Computed values

Compound & Symmetry & Functional & Result \\
\hline
Pt2AgS4 & I41/amd & r2SCAN+rVV10+SOC & density of states within about 0.4 eV of the Fermi level 0.537 states/eV per atom \\
Cu4Zn & C2/m & DFT-r2SCAN & resistivity times mean free path along worst axis 7.57 ×10⁻¹⁶ Ω m² \\